Computed values

| formula | symmetry | theory | phonon free energy at 50 K [meV atom⁻¹] | phonon free energy at 100 K [meV atom⁻¹] | phonon free energy at 200 K [meV atom⁻¹] | phonon free energy at 298 K [meV atom⁻¹] | phonon free energy at 600 K [meV atom⁻¹] | phonon free energy at 1000 K [meV atom⁻¹] |
|---|---|---|---|---|---|---|---|---|
| orthorhombic La2OTe2 | Ibam | r2SCAN+rVV10 | 26 | 20 | -4 | -40 | -193 | -454 |
| trigonal AgIrAsO6 | P-31c | r2SCAN | 68 | 66 | 56 | 39 | -49 | -220 |
| monoclinic YWN3 | P21/m | r2SCAN | 73 | 71 | 61 | 45 | -41 | -209 |
| rhombohedral Ba4SrTe5 | R-3m | r2SCAN+rVV10 | 14 | 5 | -27 | -72 | -255 | -557 |
| orthorhombic magnesium selenate | Cmcm | r2SCAN | 79 | 78 | 70 | 56 | -22 | -179 |
| orthorhombic Na5MnO4 | Pmn21 | r2SCAN+U | 51 | 49 | 38 | 17 | -84 | -275 |
| hexagonal Sc5Sn3 | P63/mcm | r2SCAN | 29 | 26 | 6 | -24 | -160 | -400 |
| monoclinic ZnVO(PO4) | C2/c | r2SCAN+U | 83 | 82 | 73 | 57 | -23 | -183 |